DFT results

r²SCAN run on Co2 Te2 Y5 (Cmcm) finished: unit cell volume (Z = 4) = 908.6 Å³, volume per atom = 25.24 Å³
MS-PBEl run on Ag2 Hg1 S1 Si1 Te3 (Cm) finished: unit cell volume = 476.8 Å³, number of atoms in the cell = 16